rock-salt SnTe (Fm-3m) by DFT-LDA -> unit cell volume 247.5 Å³, number of atoms in the cell 8
SrMg2H6 (P4/mmm) by DFT (PBEsol) -> unit cell volume 112.7 Å³, number of atoms in the cell 9, volume per atom 12.53 Å³
LaY$_3$Si$_4$ (Cm) by mBEEF -> unit cell volume 723.0 Å³, number of atoms in the cell 32
Lu$_2$Zr$_2$O$_7$ (C2/m) by SevenNet-0 (machine-learned potential) -> unit cell volume 354.3 Å³, number of formula units Z 2, volume per atom 16.10 Å³